Simulation summary

When NdPd2Sn2 (P4/nmm) is calculated with r2SCAN, for the best-conducting or the mean polarisation (remark: above a zero of ε1 at 2.74 eV that is too damped to count), the lowest plasmon energy (best-conducting or mean polarization) is 12.43 eV.
We ran r2SCAN, for the best-conducting or the mean polarisation on CaTi2O4 (Cmcm) and found that its lowest plasmon energy (best-conducting or mean polarization) is 2.22 eV.
We ran r2SCAN, for the best-conducting or the mean polarisation on MgHf2N3 (Pnma) and found that its lowest plasmon energy (best-conducting or mean polarization) is 2.38 eV.
We ran r2SCAN, for the best-conducting or the mean polarisation on Na4Li8Sn3Sb (Pm-3m) and found that its lowest plasmon energy (best-conducting or mean polarization) is 1.81 eV.